DFT results

Calculations on LiHgRhF6 (P-31c) with DFT (r2SCAN) yield a mean net atomic charge of Li from Bader analysis of 0.92 e, a mean net atomic charge of Hg from Bader analysis of 1.39 e, a mean net atomic charge of Rh from Bader analysis of 1.68 e and a mean net atomic charge of F from Bader analysis of -0.67 e. With DFT (r2SCAN), we obtain for Fe4Ir5Ga (P4/mmm) a Fe 3d projected DOS at the Fermi level (states/eV per Fe atom) of 0.29, an Ir 5d projected DOS at the Fermi level (states/eV per Ir atom) of 0.25, a Ga 4s projected DOS at the Fermi level (states/eV per Ga atom) of 0.004 and a Ga 4p projected DOS at the Fermi level (states/eV per Ga atom) of 0.018.